Computed values

## ZnIrVMg (F-43m, cubic)
SG4 results
volume of the unit cell: 225.6 Å³
number of formula units Z: 4
volume per atom: 14.10 Å³

## Lu2ScZrP4 (P2/m)
r²SCAN results
unit cell volume (Z = 1): 157.4 Å³
volume per atom: 19.68 Å³

## CaGa2Al2 (C2/m)
SevenNet-l3i5 (machine-learned potential) results
unit cell volume (Z = 4): 419.9 Å³

## Ca3GeO5 (I4/mcm, tetragonal)
PBEsol results
unit cell volume: 457.3 Å³
number of formula units Z: 4
volume per atom: 12.70 Å³

## Cu4La4As3P (Imm2, orthorhombic)
r²SCAN results
unit cell volume (24 atoms): 506.2 Å³

## AlB2Sb3 (Cmcm, orthorhombic)
LDA results
conventional cell volume: 482.4 Å³
number of atoms in the cell: 24

## Zr4N4At3Br (Fmm2, orthorhombic)
HSE06+D3(BJ) results
unit-cell volume: 1124 Å³
number of atoms in the cell: 48

## VFe2Pt2 (C2/m)
PBEsol results
remark: doubtful
volume of the conventional unit cell (Z = 2): 131.4 Å³
volume per atom: 13.14 Å³